Computed values

Er on CdZnTe2(110)
functional: r2SCAN
specific interface energy γi: -2.10 J m⁻²

tetragonal TiAl(110)/trigonal CaZn₂As₂(10-11) interface
functional: r2SCAN+rVV10
remark: this method failed a lab check: work of separation
ideal work of separation (W_sep): 1.43 J m⁻²